DFT results

PET-OMAD-S (machine-learned potential) run on Bi2 Pb1 S4 (space group R-3m) (remark: doubtful: it includes the strain energy of another functional's geometry) finished: E_form = -0.43 eV/atom